1. BiPd₆Fe (Fm3̄m, cubic): r2SCAN meta-GGA ⟨q_Bader⟩(Fe) 0.79 e, ⟨q_Bader⟩(Pd) -0.26 e, ⟨q_Bader⟩(Bi) 0.79 e
2. SrP₂O₆ (P2₁/c, monoclinic): r2SCAN meta-GGA ⟨q_Bader⟩(Sr) 1.72 e, ⟨q_Bader⟩(P) 3.88 e, ⟨q_Bader⟩(O) -1.58 e
3. Tl2SeBr6 (P21/c): r2SCAN+rVV10 ⟨q_Bader⟩(Tl) 0.74 e, ⟨q_Bader⟩(Se) 0.86 e, ⟨q_Bader⟩(Br) -0.39 e
4. C₆H₃N₃O₉ (P2₁, monoclinic): r2SCAN+rVV10 ⟨q_Bader⟩(C) 0.59 e, ⟨q_Bader⟩(H) 0.66 e, ⟨q_Bader⟩(O) -0.72 e, ⟨q_Bader⟩(N) 0.31 e
5. AgPdLaSi₂ (I4̄m2, tetragonal): r2SCAN meta-GGA ⟨q_Bader⟩(La) 1.57 e, ⟨q_Bader⟩(Pd) -0.71 e, ⟨q_Bader⟩(Ag) -0.38 e, ⟨q_Bader⟩(Si) -0.24 e
6. NiLaTeO₆ (C2, monoclinic): r2SCAN+U ⟨q_Bader⟩(La) 2.32 e, ⟨q_Bader⟩(Ni) 1.49 e, ⟨q_Bader⟩(Te) 3.43 e, ⟨q_Bader⟩(O) -1.21 e
7. Ti3Co2Ga (P4/mmm): r2SCAN meta-GGA ⟨q_Bader⟩(Ti) 1.21 e, ⟨q_Bader⟩(Co) -1.27 e, ⟨q_Bader⟩(Ga) -1.09 e
8. CdAsCl (P2₁/m, monoclinic): r2SCAN+rVV10 ⟨q_Bader⟩(Cd) 0.84 e, ⟨q_Bader⟩(As) -0.22 e, ⟨q_Bader⟩(Cl) -0.62 e